Calculated properties

At the r2SCAN meta-GGA level, SnPd₂La [No. 62] shows an optical dielectric constant (real part, 633 nm) of -0.88 and an ε″(633 nm) of 21.
According to r2SCAN meta-GGA, TaLaBa₂O₆ [No. 12] has a shear modulus of 45.3 GPa, an E-modulus of 122 GPa, a Poisson ratio (ν) of 0.35, a density ρ of 7.08 g/cc, a hydrostatic bulk modulus of 131 GPa and an AU of 1.0.
According to r²SCAN+rVV10, C13H15ClN2O6 [P21] has a shortest C–Cl bond length of 1.73 Å.
At the r²SCAN+rVV10 level, C₃₂H₃₂CuN₂O₁₀ [No. 2] shows a Cu quadrupolar coupling constant CQ (absolute value) of 29.3 MHz and a highest pure quadrupole resonance frequency of copper of 15.0 MHz.
According to r2SCAN meta-GGA, Cu₂CaSi [No. 194] has a C11 of 205 GPa, a C12 of 60.0 GPa, a C13 of 18.5 GPa, a C33 of 112 GPa and a C44 of 21.4 GPa.
At the r²SCAN+rVV10 level, GaMnLa₃Se₇ [No. 173] shows an average atomic basin volume of lanthanum from Bader analysis of 21.6 Å³, an average atomic basin volume of manganese from Bader analysis of 12.0 Å³, an average atomic basin volume of gallium from Bader analysis of 13.4 Å³ and an average atomic basin volume of selenium from Bader analysis of 31.0 Å³.
According to HSE06 hybrid DFT, silver hexafluoroarsenate [No. 163] has a computed energy band gap of 4.46 eV.
According to r2SCAN meta-GGA, Sc₅Ge₃ [No. 193] has a sum of the 0 K compliance matrix elements S11 and S12 of 4.15 1/TPa, a compliance coefficient S13 (0 K) of -0.98 1/TPa and a compliance coefficient S33 (0 K) of 7.09 1/TPa.